Simulation summary

ScAl3N4(010) [Cm]/MoN(11-20) [P6_3mc] stack by r2SCAN+rVV10 (remark: an idealized interface; this method failed its lab check) → inverse interface capacitance with relaxed ions -0.3 m²/F, added equivalent oxide thickness with relaxed ions -0.1 Å
Si2N2O(010) [Cmc2_1]/Au(111) [Fm-3m] stack by r2SCAN+rVV10 (remark: an idealized interface; this method failed its lab check) → inverse interface capacitance with relaxed ions -1.7 m²/F, added equivalent oxide thickness with relaxed ions -0.6 Å
Pnma LaScO3(100) on monolayer WSe2 by r2SCAN+rVV10 (remark: an idealized interface; this method failed its lab check) → inverse interface capacitance with relaxed ions 4.0 m²/F, added equivalent oxide thickness with relaxed ions 1.4 Å